Q: What does DFT (r2SCAN) give for MgIr2In2 (space group Immm)?
A: The absorption cross section per particle volume (C_abs/V) for a small sphere immersed in water, 400 to 700 nm is 19 μm²/μm³ and the absorption cross section per particle volume (C_abs/V) for a small sphere immersed in water, 700 to 1350 nm is 6.9 μm²/μm³.

Task: estimate the DFT (r2SCAN) result for AlCuNb (space group I4mm).
Answer: absorption cross section per particle volume (C_abs/V) for a small sphere immersed in water, 400 to 700 nm 11 μm²/μm³ and absorption cross section per particle volume (C_abs/V) for a small sphere immersed in water, 700 to 1350 nm 4.5 μm²/μm³

Q: What does DFT (r2SCAN) give for Sc4AuC2P (space group P-6m2)?
A: The absorption cross section per particle volume (C_abs/V) for a small sphere immersed in water, 400 to 700 nm is 15 μm²/μm³ and the absorption cross section per particle volume (C_abs/V) for a small sphere immersed in water, 700 to 1350 nm is 5.3 μm²/μm³.

Task: estimate the DFT (r2SCAN) result for Sn₃Ga₅Ba₂ (space group P4̄m2).
Answer: absorption cross section per particle volume (C_abs/V) for a small sphere immersed in water, 400 to 700 nm 11 μm²/μm³ and absorption cross section per particle volume (C_abs/V) for a small sphere immersed in water, 700 to 1350 nm 4.4 μm²/μm³

Q: What does DFT (r2SCAN) give for HfSc (space group P6̄m2)?
A: The absorption cross section per particle volume (C_abs/V) for a small sphere immersed in water, 400 to 700 nm is 13 μm²/μm³ and the absorption cross section per particle volume (C_abs/V) for a small sphere immersed in water, 700 to 1350 nm is 5.8 μm²/μm³.

Task: estimate the DFT (r2SCAN) result for Hf4AgZn (space group P4/mmm).
Answer: absorption cross section per particle volume (C_abs/V) for a small sphere immersed in water, 400 to 700 nm 12 μm²/μm³ and absorption cross section per particle volume (C_abs/V) for a small sphere immersed in water, 700 to 1350 nm 4.9 μm²/μm³

Task: estimate the DFT (r2SCAN) result for Zn₃PdZr₂ (space group Fmmm).
Answer: absorption cross section per particle volume (C_abs/V) for a small sphere immersed in water, 400 to 700 nm 14 μm²/μm³ and absorption cross section per particle volume (C_abs/V) for a small sphere immersed in water, 700 to 1350 nm 4.1 μm²/μm³

Q: What does r2SCAN+rVV10 give for La₃CTe₂ (space group C2/c)?
A: The absorption cross section per particle volume (C_abs/V) for a small sphere immersed in water, 400 to 700 nm is 10 μm²/μm³ and the absorption cross section per particle volume (C_abs/V) for a small sphere immersed in water, 700 to 1350 nm is 5.1 μm²/μm³.